{"compound": "Rh3NiAl6 intermetallic", "space_group": "Amm2", "system": "pressure: 12 GPa", "method": "r2SCAN", "d_max from Rh to its first coordination shell [Å]": 3.021, "volumetric strain [%]": -5.856}